HfTaNbAu intermetallic (#216) by rSCAN → conventional cell volume 293.2 Å³, number of atoms in the cell 16, volume per atom 18.33 Å³
iron nickel silicide Fe5Ni6Si (#12) by PBEsol → conventional cell volume 256.4 Å³, number of formula units Z 2, volume per atom 10.68 Å³